{"compound": "BaSrCr4O8", "space_group": "P-31m", "method": "PET-OMat-S (machine-learned potential)", "conventional cell volume [Å³]": 219.7, "number of formula units Z": 1}
{"compound": "ordered CdSe0.25Te0.75", "space_group": "Cm", "method": "PET-OMAD-S (machine-learned potential)", "volume of the conventional unit cell (16 atoms) [Å³]": 522.5, "volume per atom [Å³]": 32.66}
{"compound": "ordered Hg0.5Cd0.5S0.5Se0.5", "space_group": "Cm", "method": "r²SCAN", "unit cell volume (16 atoms) [Å³]": 440.6}
{"compound": "HfNbCN", "space_group": "R3m", "method": "r²SCAN", "unit cell volume (hexagonal axes, 12 atoms) [Å³]": 137.7, "volume per atom [Å³]": 11.47}
{"compound": "GaGeI3Br2", "space_group": "P-1", "method": "r2SCAN+D4", "cell volume V [Å³]": 524.3, "number of atoms in the cell": 14}
{"compound": "Mn2PI", "space_group": "P-3m1", "method": "r2SCAN+rVV10", "unit cell volume [Å³]": 176.6, "number of formula units Z": 2}
{"compound": "Cs4HgTeF4", "space_group": "P3m1", "method": "rev-vdW-DF2", "unit cell volume [Å³]": 590.0, "number of formula units Z": 2}
{"compound": "Ru6ZnGa5", "space_group": "Cmmm", "method": "r²SCAN", "conventional cell volume (Z = 2) [Å³]": 323.8}
{"compound": "RbAg2I3", "space_group": "Cmcm", "method": "PBEsol", "unit cell volume [Å³]": 891.8, "number of atoms in the cell": 24, "volume per atom [Å³]": 37.16}
{"compound": "cubic GdAlO3", "method": "MACE-MPA-0 (machine-learned potential)", "conventional cell volume (5 atoms) [Å³]": 52.04, "volume per atom [Å³]": 10.41}
{"compound": "ordered Mg0.25Cd0.75Te", "space_group": "R3m", "method": "PET-OMat-S (machine-learned potential)", "volume of the conventional unit cell (hexagonal axes) [Å³]": 861.2, "number of atoms in the cell": 24}
{"compound": "ErPt2", "space_group": "Fd-3m", "method": "LAK", "unit-cell volume [Å³]": 454.1, "number of formula units Z": 8}